FePt5Ni6 in Immm
functional: DFT-r2SCAN
total magnetic moment: 10.12 μB per formula unit

tetragonal Co5NiAl2 in I4/mmm, #139
functional: r²SCAN+rVV10
remark: another spin order may be lower
magnetic moment: 7.47 μB per formula unit

orthorhombic SmIrSe3 in Pnma, #62
functional: DFT-r2SCAN
remark: 4f moments left out
net magnetic moment: 0.00 μB/formula unit

orthorhombic Cr4NbN5 in Immm, #71
functional: DFT-PBE
remark: another spin order may be lower
magnetic moment: 9.76 μB/formula unit

tetragonal Ta4FeRh in P4/mcc, #124
functional: DFT-r2SCAN
net magnetic moment: 0.79 μB/formula unit

tetragonal ScGa3 in I4/mmm, #139
functional: DFT-r2SCAN
total spin moment: 0.00 μB/formula unit

CuFeOS in Pm
functional: BLYP
net moment: 0.00 μB/formula unit

tetragonal Mn2FeSe3 in P4/nmm, #129
functional: DFT-r2SCAN
net moment: 0.00 μB/formula unit

orthorhombic Sr2Co2O5 in Amm2, #38
functional: r²SCAN+U
total spin moment: 1.00 μB/formula unit

monoclinic Zr4FeCoAs2 in Pm, #6
functional: DFT-r2SCAN
total spin moment: 0.00 μB per formula unit

hexagonal NbMnSi in P-62m, #189
functional: DFT-PBE
remark: other calculations of this phase find no net moment
net magnetic moment per f.u.: 0.74 Bohr magnetons

monoclinic Cr2S3 in C2/m, #12
functional: r²SCAN+rVV10
total spin moment per formula unit: 0.00 μB

monoclinic FeScAlCrTe6 in Cm, #8
functional: r²SCAN+rVV10
magnetic moment per formula unit: 3.0 μB

tetragonal CoAu7 in I4/mmm, #139
functional: vdW-DF2
remark: not the ground state
magnetic moment: 1.62 μB/formula unit

orthorhombic MoRuB8 in Pmma, #51
functional: DFT-r2SCAN
total magnetic moment: 0.00 μB/formula unit

hexagonal TiPtIn in P-62m, #189
functional: AM05
total spin moment per formula unit: 0.00 μB

orthorhombic CuSc2InS4 in Pmma, #51
functional: r²SCAN+rVV10
net magnetic moment: 0.00 μB/formula unit

cubic RuP2 in Fm-3m, #225
functional: DFT-r2SCAN
total spin moment per formula unit: 0.00 μB

orthorhombic PdCoPt3Ni3 in Pmm2, #25
functional: DFT-PBE
remark: another spin order may be lower
magnetic moment: 5.57 μB/formula unit

trigonal LiSr17Cu18P18 in P3m1, #156
functional: DFT-HSE06
total magnetic moment per formula unit: 0.00 μB

TmOF in R-3m
functional: DFT-PBEsol
remark: 4f moments left out
magnetic moment per formula unit: 0.00 μB

hexagonal UPdIn in P-62m, #189
functional: DFT-r2SCAN
remark: other calculations of this phase find no net moment
net magnetic moment: 2.61 μB/formula unit

rhombohedral CsTaCl6 in R-3, #148
functional: r²SCAN+rVV10
magnetic moment per formula unit: 0.00 μB

ScCrMn in Amm2
functional: DFT-PBE
total spin moment per formula unit: 0.00 μB